First-principles data

1. PtWZr₆ (#139), at 4.5 GPa: EAM (force field) (remark: doubtful: it relaxed to a cell whose proportions differ from the given one's by over 8%) lowest zone-centre optic mode frequency (negative when imaginary) 51.37 cm-1
2. Zn₃Rh₂Ba (#191): DFT-PBEsol lowest zone-centre optic mode frequency (negative when imaginary) 68.35 cm-1